Zr₅₄Cu intermetallic in P3̄m1, no. 164, spin polarisation off; r²SCAN; density 6.44 g/cm³; cohesive energy 5.61 eV/atom; states at Fermi level 0.893 per eV per atom
Co7Si in Fmm2; r²SCAN; density 8.61 g/cm³; cohesive energy 4.77 eV/atom; states at Fermi level 0.88 per eV per atom
LiInSi2N4 in Pc; r²SCAN; density 4.48 g/cm³; energy above competing phases -4 meV/atom; cohesive energy 5.08 eV/atom
a-Zn₁₉.₄In₁₄.₃Zr₈.₄O₅₇.₈; r2SCAN+rVV10 (remark: a learned potential made the glass); density 5.963 g/cm³; Young's modulus 96.224 GPa; mean coordination of the cations 5.012; mean bond length 2.079 Å; formation energy -2.138 eV/atom
MgSe (magnesium selenide) in I4̄3m, no. 217; r²SCAN; density 2.610 g/cm³; mean distance to the nearest neighbour 2.505 Å; lattice constant a 8.071 Å; mean distance from the Mg site to its 4 nearest neighbours 2.574 Å; vs measured: MgSe (rock salt, Fm-3m): density = 4.2 g/cm³
a-Si₂₄.₄La₁₁.₂Al₁.₉O₅₀.₆N₁₁.₉; r2SCAN+rVV10 (remark: a learned potential made the glass); density 3.97 g/cm³
Na₂W₄O₁₃ (sodium tungsten oxide) in P1̄, no. 2; r²SCAN; density 6.56 g/cm³; cohesive energy 5.98 eV/atom
a-Si₂₃.₃Al₇.₈La₄.₂O₆₄.₇; r2SCAN+rVV10 (remark: a learned potential made the glass); density 3.036 g/cm³; Young's modulus 75.995 GPa; mean coordination of the cations 4.325; mean bond length 1.818 Å; formation energy -3.116 eV/atom
chalcopyrite AgInTe₂; r2SCAN+rVV10; density 5.93 g/cm³; energy above competing phases -20 meV/atom; cohesive energy 3.03 eV/atom; vs measured: density = 6.12 g/cm³ (chalcopyrite, X-ray), cohesive energy = 2.68 eV per atom (mass spectrometry)
NaCl₂ (sodium chloride) in C2/m, no. 12; GGA-PBEsol; density 2.098 g/cm³; mean distance to the nearest neighbour 2.549 Å; lattice constant a 19.29 Å; lattice constant b 3.882 Å; lattice constant c 3.992 Å; β of the conventional cell 96.03 °
amorphous As26Ge26Ga17Se31; r2SCAN+rVV10 (remark: a learned potential made the glass); density 4.91 g/cm³
AlS (aluminum sulfide) in Pnnm, no. 58; r²SCAN; density 2.11 g/cm³; cohesive energy 4.25 eV/atom